Computed values

[r²SCAN] Y2W3O12 in P2_1/c, temperature: 300: largest principal value of the lattice thermal conductivity tensor at 300 K calculated with the r²SCAN functional = 0.98 W m-1 K-1, directionally averaged lattice thermal conductivity κl at 300 K for a monoisotopic composition (Peierls–Boltzmann equation, r2SCAN) = 0.89 W m-1 K-1, four-phonon scattering fraction for heat-carrying modes at 300 K from the Boltzmann transport equation with r2SCAN = 12.0 %, phonon mean free path at which the normalized cumulative κL reaches 0.5 (BTE with r2SCAN, T = 300 K) = 1.1 nm, κL along a at 300 K (BTE, r2SCAN) = 0.89 W m-1 K-1, phonon thermal conductivity along b at 300 K from r²SCAN Boltzmann transport calculations = 0.98 W m-1 K-1